Crystal  Space group  Method  Result
WSi5C6  P3m1, trigonal  PET-OMAD-S (machine-learned potential)  unit cell volume (12 atoms) 128.8 Å³
AgMn2InTe4  I-42m, tetragonal  HSE06  conventional cell volume (16 atoms) 532.2 Å³